Calculated properties

monoclinic AlCl3 (C2/m); PBE+D3(BJ); volume of the conventional unit cell 353.7 Å³; number of atoms in the cell 16
Bi2NiHfO6 (R3); r2SCAN+U+rVV10; conventional cell volume (hexagonal axes, 30 atoms) 456.3 Å³
orthorhombic HgZn3Te4 (Amm2); HSE; unit cell volume 488.0 Å³; number of formula units Z 2; volume per atom 30.50 Å³
trigonal La3P2Te (P-3m1); r2SCAN+rVV10; conventional cell volume (6 atoms) 177.1 Å³
tetragonal Hf2MoCd (P4/mmm); revTPSS; unit cell volume 77.27 Å³; number of formula units Z 1
La2ScAlN4 (R3m); GGA-PBEsol; unit cell volume (hexagonal axes) 327.9 Å³; number of atoms in the cell 24; volume per atom 13.66 Å³
orthorhombic HfRh (Pmma); HSEsol; unit-cell volume 202.4 Å³; number of formula units Z 6
alpha-quartz GeO2; GGA-PBEsol; conventional cell volume (Z = 3) 122.6 Å³